First-principles data

Compound & Case & Theory & Adsorption energy of COOH by r2SCAN [eV] & Adsorption energy of HCOO by r2SCAN [eV] & Adsorption energy of COOH less that of HCOO by r2SCAN [eV] \\
\hline
CsCl-type CoGa(110) & slab: large & DFT (r2SCAN) & -1.03 & -1.51 & 0.47 \\